Calculated properties

Formula, Symmetry, Theory, Result
AgAu3In, "P21/m, #11", r2SCAN, mean Bader atomic volume of silver 16.1 Å3; mean Bader atomic volume of gold 19.7 Å3; mean Bader atomic volume of indium 16.1 Å3
Sr2MgAu4Zn3, "P-4m2, #115", r2SCAN, mean Bader atomic volume of strontium 19.5 Å3; mean Bader atomic volume of magnesium 7.4 Å3; mean Bader atomic volume of gold 30.6 Å3; mean Bader atomic volume of zinc 16.5 Å3
PtAu5, "C2/m, #12", r2SCAN, mean Bader atomic volume of platinum 17.2 Å3; mean Bader atomic volume of gold 17.1 Å3
Mg4Ir2In5, "P2/m, #10", r2SCAN, mean Bader atomic volume of magnesium 6.3 Å3; mean Bader atomic volume of iridium 29.6 Å3; mean Bader atomic volume of indium 28.8 Å3
Y2Pt4Ge3Si, "P-4m2, #115", r2SCAN, mean Bader atomic volume of yttrium 15.5 Å3; mean Bader atomic volume of platinum 23.2 Å3; mean Bader atomic volume of germanium 15.0 Å3; mean Bader atomic volume of silicon 12.3 Å3
CaNi4Si6, "I-42m, #121", r2SCAN, mean Bader atomic volume of calcium 12.0 Å3; mean Bader atomic volume of nickel 13.0 Å3; mean Bader atomic volume of silicon 15.0 Å3
FePd4ZnGa2, "P4/mmm, #123", r2SCAN, mean Bader atomic volume of iron 10.8 Å3; mean Bader atomic volume of palladium 16.8 Å3; mean Bader atomic volume of zinc 11.2 Å3; mean Bader atomic volume of gallium 12.2 Å3
Y4N3, "Pm-3m, #221", r2SCAN, mean Bader atomic volume of yttrium 15.7 Å3; mean Bader atomic volume of nitrogen 16.6 Å3
MgPd4Pt, "Cmmm, #65", r2SCAN, mean Bader atomic volume of magnesium 5.1 Å3; mean Bader atomic volume of palladium 16.3 Å3; mean Bader atomic volume of platinum 20.2 Å3
(NH4)2SrFe(CN)6, "P21/c, #14", r2SCAN+rVV10, mean Bader atomic volume of strontium 18.1 Å3; mean Bader atomic volume of iron 7.8 Å3; mean Bader atomic volume of carbon 10.8 Å3; mean Bader atomic volume of nitrogen 21.6 Å3; mean Bader atomic volume of hydrogen 2.9 Å3
KSbP2Se6, "P21, #4", r2SCAN+rVV10, mean Bader atomic volume of potassium 21.3 Å3; mean Bader atomic volume of antimony 23.7 Å3; mean Bader atomic volume of phosphorus 15.1 Å3; mean Bader atomic volume of selenium 33.2 Å3
Sr3(BO3)P, "P63/mmc, #194", r2SCAN, mean Bader atomic volume of strontium 18.9 Å3; mean Bader atomic volume of boron 1.7 Å3; mean Bader atomic volume of phosphorus 47.5 Å3; mean Bader atomic volume of oxygen 15.6 Å3
Ba3Cu4Si4, "C2/m, #12", r2SCAN, mean Bader atomic volume of barium 26.0 Å3; mean Bader atomic volume of copper 18.2 Å3; mean Bader atomic volume of silicon 23.7 Å3
Tl4ZnCl6, Cc, r2SCAN+rVV10, mean Bader atomic volume of thallium 30.8 Å3; mean Bader atomic volume of zinc 11.6 Å3; mean Bader atomic volume of chlorine 30.0 Å3
ZrTi2Ru, "Immm, #71", r2SCAN, mean Bader atomic volume of zirconium 16.4 Å3; mean Bader atomic volume of titanium 13.8 Å3; mean Bader atomic volume of ruthenium 24.9 Å3
Tl2(OH)Br, P21/m, r2SCAN+rVV10, mean Bader atomic volume of thallium 28.9 Å3; mean Bader atomic volume of oxygen 15.0 Å3; mean Bader atomic volume of hydrogen 2.7 Å3; mean Bader atomic volume of bromine 35.4 Å3